Computed values

Q: What does r²SCAN+rVV10 give for CsKMgCl4 [P21/m]?
A: The conventional cell volume (14 atoms) is 426.6 Å³.

Q: What does PBE give for Cs<sub>4</sub>BiNbBr<sub>3</sub>Cl<sub>9</sub> [Cm, #8]?
A: The conventional cell volume is 1393 Å³ and the number of formula units Z is 2.

Q: What does PET-MAD-S 1.6 (machine-learned potential) give for La3CuZn2CdSi2 [Amm2]?
A: The conventional cell volume is 404.0 Å³ and the number of formula units Z is 2.

Task: estimate the r2SCAN result for Ti<sub>6</sub>InBi [Amm2, #38].
Answer: conventional cell volume 296.3 Å³, number of atoms in the cell 16 and volume per atom 18.52 Å³

Q: What does PET-OMAD-S (machine-learned potential) give for Sc<sub>8</sub>C<sub>2</sub>N<sub>3</sub> [C2/m, #12]?
A: The conventional cell volume is 381.7 Å³ and the number of atoms in the cell is 26.

Q: What does PBEsol give for RbRaF<sub>6</sub> [P-3, #147]?
A: The conventional cell volume is 412.2 Å³ and the number of formula units Z is 3.

Q: What does r2SCAN give for ordered CdS<sub>0.5</sub>Se<sub>0.5</sub> [Cm, #8]?
A: The conventional cell volume (24 atoms) is 651.7 Å³.

Task: estimate the r2SCAN result for BaSrPd<sub>2</sub>Zn<sub>2</sub> [P-3m1, #164].
Answer: conventional cell volume 151.1 Å³ and number of formula units Z 1

Q: What does r2SCAN give for NbVO<sub>4</sub> [Pmc2<sub>1</sub>, #26]?
A: The conventional cell volume (Z = 2) is 146.4 Å³.

Q: What does PET-MAD-S 1.6 (machine-learned potential) give for Fr<sub>2</sub>NaGaCl<sub>3</sub>F<sub>3</sub> [Fmm2, #42]?
A: The conventional cell volume (Z = 4) is 974.3 Å³.

Q: What does r²SCAN+rVV10 give for Ag<sub>2</sub>PbTeS<sub>2</sub> [Imm2, #44]?
A: The conventional cell volume is 330.8 Å³ and the number of formula units Z is 2.

Task: estimate the r²SCAN+D3(BJ) result for AgAt [F-43m, #216].
Answer: conventional cell volume 301.9 Å³, number of atoms in the cell 8 and volume per atom 37.73 Å³

Task: estimate the r2SCAN result for Li<sub>10</sub>B<sub>2</sub>N<sub>5</sub> [Immm, #71].
Answer: conventional cell volume 361.8 Å³ and number of formula units Z 2

Q: What does r2SCAN give for TaAl<sub>5</sub> [P6<sub>3</sub>22, #182]?
A: The conventional cell volume is 191.3 Å³ and the number of formula units Z is 2.

Q: What does PBEsol give for Tl<sub>2</sub>TeSeO<sub>6</sub>F<sub>2</sub> [Pm, #6]?
A: The conventional cell volume (Z = 1) is 198.9 Å³ and the volume per atom is 16.57 Å³.

Task: estimate the LDA result for GeCSi<sub>4</sub> [C222<sub>1</sub>, #20].
Answer: conventional cell volume 385.9 Å³ and number of formula units Z 4